Computed values

Formula, Symmetry, Case, Theory, Remark, Result
CS14, R-3m, at 1 gigapascals, HSE06+D3, -, lowest optical-branch frequency at the BZ center (negative for an imaginary mode) 30.83 1/cm
MnRu3Ga4, P4/mmm, -, HSE06, doubtful, elastic stiffness constant C44 70.86 GPa; Poisson's ratio (Hill) 0.295; polycrystalline longitudinal sound velocity 5.309 km s⁻¹; aggregate shear-wave velocity VS 2.864 km s⁻¹; Debye temperature from elastic constants 394.5 K
thorium aluminum carbide (Th3AlC3), P4/mmm, -, r2SCAN, -, interband part of Im ε(ω) at a photon energy of 0.5 eV 29; interband part of Im ε(ω) at a photon energy of 0.75 eV 26; interband part of Im ε(ω) at a photon energy of 1 eV 26; interband part of Im ε(ω) at a photon energy of 1.25 eV 15; interband part of Im ε(ω) at a photon energy of 1.5 eV 15; interband part of Im ε(ω) at a photon energy of 2 eV 14
barium cobalt rhodium oxide (BaCoRhO6), P1, -, r2SCAN+U, -, 11 component of the elastic stiffness tensor in Voigt notation 184 GPa; 12 component of the elastic stiffness tensor in Voigt notation 95.9 GPa; 13 component of the elastic stiffness tensor in Voigt notation 61.2 GPa; 22 component of the elastic stiffness tensor in Voigt notation 191 GPa; 23 component of the elastic stiffness tensor in Voigt notation 65.0 GPa; 33 component of the elastic stiffness tensor in Voigt notation 128 GPa
AgGaSeS, Cc, at 300 K, r2SCAN, -, frequency below which phonons contribute 50% of κL in 100 nm grains 40 1/cm; frequency below which phonons contribute 90% of κL in 100 nm grains 159 1/cm
B2 PdAl, -, "(110)-oriented surface, terminated by PdAl over PdAl", r2SCAN, -, tensile surface stress τ averaged over in-plane directions 3.1 N/m
Pt2NiCu3, C2/m, -, PBEsol+SOC, -, density of states within about 0.2 eV of the Fermi energy 0.609 states/eV per atom
Lu2Cu2SrPbTe6, Amm2, -, MACE-MPA-0 (machine-learned potential), -, formation energy from the elements -0.95 eV per atom
rubidium lithium cadmium oxide (RbLiCd3O4), Cm, -, HSE12s, -, calculated electronic band gap 2.33 eV
cadmium vanadium oxide (CdVO3), Pnma, -, r2SCAN+U, -, b-axis hole effective mass 1.4 m_0; effective mass of holes in the c direction 3.3 m_0; mh* along a 7.2 m_0
Na8P8O24·6H2O, P-1, -, r2SCAN shifted to the HSE06 gap, -, "E_onset (direct absorption, α = 1/μm) 7.73 eV; calculated absorption onset energy minus bandgap 0.97 eV; E_onset (direct absorption, α = 10/μm) 8.93 eV; α at 589 nm (direct transitions only) 0.00 per μm; ideal PCE at 0.5 μm absorber thickness (direct transitions only) 0.0 %"
Cr3Te2S2, C2/m, -, r2SCAN, -, electric field gradient (EFG) Vzz at tellurium nuclei -9.04 ×10²¹ V/m²; ηQ(Te) 0.39; electric field gradient (EFG) Vzz at sulfur nuclei 1.92 ×10²¹ V/m²; ηQ(S) 0.20; unsigned quadrupole coupling constant (QCC) of S 3.22 MHz; frequency of the uppermost S NQR line 1.62 MHz